First-principles data

K2Pt(NO2)4Br2 in P21/c, #14 by r²SCAN -> isochoric specific heat at 298 K 0.493 J/(g K)
Sc6Mg5Bi in Cmmm, #65 by r²SCAN -> states at the Fermi level per eV per atom of its element (Sc 3d) 1.18, states at the Fermi level per eV per atom of its element (Bi 6s) 0.006, states at the Fermi level per eV per atom of its element (Bi 6p) 0.12
cubic PbTe(100) on top of matlockite-type BaHBr(001), coincidence cell 2 by r²SCAN+rVV10 -> work of separation 0.249 J/m², shortest distance across 3.35 Å, interface dipole 0.0147 eV
AlGaN2 in Cmmm, #65 by GGA-PBEsol -> highest zone-centre vibration of the computed cell 764.5 cm⁻¹, energy of mixing from GaN and AlN in the P42/mnm structure 7.377 meV/atom
BaGd2O4 in Fd-3m, #227 by r²SCAN -> electrons per atom (filled shells, O 2p) 5.0, band centre from the valence band top (filled shells, O 2p) -1.59 eV
Li2Pb(OH)6 in P21/c, #14 by HSE -> calculated least direct gap 4.24 eV, calculated band gap with spin-orbit coupling 4.19 eV, calculated least direct gap with spin-orbit coupling 4.25 eV
Mg5Ag2 in C2/c, #15 by r²SCAN -> electrons per atom (filled shells, Ag 4d) 9.9, band centre from the Fermi level (filled shells, Ag 4d) -5.41 eV
SrFeF6 in R-3m, #166 by r²SCAN+U -> resistivity times mean free path along worst axis 50.0 ×10⁻¹⁶ Ω m², spin polarisation of current 100 %
Nb3Ru4Al in P4/mmm, #123 by HISS -> density of states within about 0.2 eV of the Fermi level 0.470 states/eV per atom
Im-3m Mo(110) on Pm-3m CsBr(110) by r²SCAN+rVV10 -> shortest distance across 2.78 Å, interface dipole 2.60 eV
cubic SrTiO3(100) on top of rhombohedral LiCoO2(10-14) by r²SCAN+rVV10 -> work of separation 2.54 J/m², shortest distance across 1.95 Å, interface dipole 0.0187 eV
Ag2Ni(BO3)2 in C2/m, #12 by r²SCAN+U -> density 5.55 g/cm³
Na3NpO4 in Fmmm, #69, Mössbauer signal from 237Np nuclei by r²SCAN -> isomer shift against NpAl2 (Np) -34 mm/s
Hf3Ge2 in P4/mbm, #127 by PBE0 -> formation energy -0.78 eV per atom
Ti12Mn12N5 in F-43m, #216 by r²SCAN -> bulk modulus 113 GPa
Nowotny–Juza LiMgAs by r²SCAN + SOC -> undoped carriers of each sign (900 K) 2.7e+15 per cm³